Computed values

We ran r2SCAN meta-GGA on Ru$_3$GaGe$_2$ (#123) and found that its Drude plasma frequency is 6.24 eV, its root-mean-square Fermi velocity is 9.07 ×10⁵ m/s, its ρλ is 11.8 ×10⁻¹⁶ Ω m², its lowest free-carrier plasma energy is 5.69 eV, its largest intraband plasma frequency is 6.49 eV and its product of resistivity and electron mean free path along the most favourable axis is 10.9 ×10⁻¹⁶ Ω m². We ran r2SCAN meta-GGA on beta-PaH$_3$ and found that its Drude plasma frequency is 2.19 eV, its root-mean-square Fermi velocity is 1.45 ×10⁵ m/s, its ρλ is 18.0 ×10⁻¹⁶ Ω m² and its spin polarization of the current is -6 %. We ran r2SCAN meta-GGA on ScPd$_2$Ga$_2$ (#59) and found that its Drude plasma frequency is 4.64 eV, its root-mean-square Fermi velocity is 5.19 ×10⁵ m/s, its ρλ is 12.4 ×10⁻¹⁶ Ω m², its lowest free-carrier plasma energy is 3.71 eV, its largest intraband plasma frequency is 5.10 eV and its product of resistivity and electron mean free path along the most favourable axis is 10.4 ×10⁻¹⁶ Ω m². When ZrGa6Al (Cmmm) is calculated with r2SCAN meta-GGA, the Drude plasma frequency is 6.05 eV, the root-mean-square Fermi velocity is 8.68 ×10⁵ m/s, the ρλ is 12.7 ×10⁻¹⁶ Ω m², the lowest free-carrier plasma energy is 5.14 eV, the largest intraband plasma frequency is 6.70 eV and the product of resistivity and electron mean free path along the most favourable axis is 10.4 ×10⁻¹⁶ Ω m². We ran r2SCAN meta-GGA on Fe$_5$Rh$_3$ (#65) and found that its Drude plasma frequency is 4.79 eV, its root-mean-square Fermi velocity is 6.46 ×10⁵ m/s, its ρλ is 18.4 ×10⁻¹⁶ Ω m², its lowest free-carrier plasma energy is 4.71 eV, its largest intraband plasma frequency is 4.92 eV and its product of resistivity and electron mean free path along the most favourable axis is 17.7 ×10⁻¹⁶ Ω m². We ran r2SCAN meta-GGA on Ca8Ir2Cu (Cm) and found that its Drude plasma frequency is 2.03 eV, its root-mean-square Fermi velocity is 3.18 ×10⁵ m/s, its ρλ is 40.4 ×10⁻¹⁶ Ω m², its lowest free-carrier plasma energy is 1.79 eV, its largest intraband plasma frequency is 2.34 eV and its product of resistivity and electron mean free path along the most favourable axis is 30.4 ×10⁻¹⁶ Ω m². We ran r2SCAN meta-GGA on Ba3In2Sn2 (Immm) and found that its Drude plasma frequency is 2.00 eV, its root-mean-square Fermi velocity is 4.00 ×10⁵ m/s, its ρλ is 52.3 ×10⁻¹⁶ Ω m², its lowest free-carrier plasma energy is 0.70 eV, its largest intraband plasma frequency is 2.64 eV and its product of resistivity and electron mean free path along the most favourable axis is 29.6 ×10⁻¹⁶ Ω m². We ran r2SCAN meta-GGA on Sc$_4$PS$_4$ (#87) and found that its Drude plasma frequency is 2.96 eV, its root-mean-square Fermi velocity is 4.95 ×10⁵ m/s, its ρλ is 28.4 ×10⁻¹⁶ Ω m², its lowest free-carrier plasma energy is 2.89 eV, its largest intraband plasma frequency is 3.08 eV and its product of resistivity and electron mean free path along the most favourable axis is 26.8 ×10⁻¹⁶ Ω m². We ran r2SCAN meta-GGA on HfNbGe (#62) and found that its Drude plasma frequency is 3.15 eV, its root-mean-square Fermi velocity is 3.80 ×10⁵ m/s, its ρλ is 20.2 ×10⁻¹⁶ Ω m², its lowest free-carrier plasma energy is 2.65 eV, its largest intraband plasma frequency is 3.90 eV and its product of resistivity and electron mean free path along the most favourable axis is 13.5 ×10⁻¹⁶ Ω m². When ScMn$_2$ (#63) is calculated with r2SCAN meta-GGA, the Drude plasma frequency is 2.14 eV, the root-mean-square Fermi velocity is 1.96 ×10⁵ m/s, the ρλ is 22.4 ×10⁻¹⁶ Ω m², the lowest free-carrier plasma energy is 1.69 eV, the largest intraband plasma frequency is 2.82 eV and the product of resistivity and electron mean free path along the most favourable axis is 13.0 ×10⁻¹⁶ Ω m². When Ag$_4$AuZn$_4$ (#139) is calculated with r2SCAN meta-GGA, the Drude plasma frequency is 8.37 eV, the root-mean-square Fermi velocity is 12.8 ×10⁵ m/s, the ρλ is 9.25 ×10⁻¹⁶ Ω m², the lowest free-carrier plasma energy is 8.22 eV, the largest intraband plasma frequency is 8.65 eV and the product of resistivity and electron mean free path along the most favourable axis is 8.45 ×10⁻¹⁶ Ω m². When Y$_2$NiAl$_2$ (#71) is calculated with r2SCAN meta-GGA, the Drude plasma frequency is 3.23 eV, the root-mean-square Fermi velocity is 3.14 ×10⁵ m/s, the ρλ is 15.8 ×10⁻¹⁶ Ω m², the lowest free-carrier plasma energy is 2.30 eV, the largest intraband plasma frequency is 4.01 eV and the product of resistivity and electron mean free path along the most favourable axis is 10.3 ×10⁻¹⁶ Ω m². When Zr2GaSb (P21/m) is calculated with r2SCAN meta-GGA, the Drude plasma frequency is 2.83 eV, the root-mean-square Fermi velocity is 4.34 ×10⁵ m/s, the ρλ is 28.9 ×10⁻¹⁶ Ω m², the lowest free-carrier plasma energy is 2.68 eV, the largest intraband plasma frequency is 2.91 eV and the product of resistivity and electron mean free path along the most favourable axis is 27.6 ×10⁻¹⁶ Ω m². When CaPd$_3$Si$_2$ (#12) is calculated with r2SCAN meta-GGA, the Drude plasma frequency is 3.21 eV, the root-mean-square Fermi velocity is 4.15 ×10⁵ m/s, the ρλ is 21.1 ×10⁻¹⁶ Ω m², the lowest free-carrier plasma energy is 2.09 eV, the largest intraband plasma frequency is 3.93 eV and the product of resistivity and electron mean free path along the most favourable axis is 14.3 ×10⁻¹⁶ Ω m². When Pd3AuZn6 (P21/m) is calculated with r2SCAN meta-GGA, the Drude plasma frequency is 6.24 eV, the root-mean-square Fermi velocity is 8.44 ×10⁵ m/s, the ρλ is 11.3 ×10⁻¹⁶ Ω m², the lowest free-carrier plasma energy is 4.91 eV, the largest intraband plasma frequency is 7.67 eV and the product of resistivity and electron mean free path along the most favourable axis is 8.11 ×10⁻¹⁶ Ω m². We ran r2SCAN meta-GGA on U$_4$RuPt (#1) and found that its Drude plasma frequency is 1.58 eV, its root-mean-square Fermi velocity is 1.14 ×10⁵ m/s, its ρλ is 24.5 ×10⁻¹⁶ Ω m², its lowest free-carrier plasma energy is 1.29 eV, its largest intraband plasma frequency is 1.85 eV and its product of resistivity and electron mean free path along the most favourable axis is 19.1 ×10⁻¹⁶ Ω m².